DFT results

Task: estimate the r2SCAN result for Al2 Cu1 Gd1 in R3̄m.
Answer: formation energy per atom -0.48 eV per atom

Task: estimate the r2SCAN result for La2Rh5Te3 in P-4m2.
Answer: formation energy per atom -0.78 eV per atom

Task: estimate the r2SCAN result for ThCo3Cu2 in Amm2.
Answer: formation energy per atom -0.08 eV per atom

Task: estimate the r2SCAN result for α-Cu₃V₂O₈.
Answer: formation energy per atom -1.71 eV per atom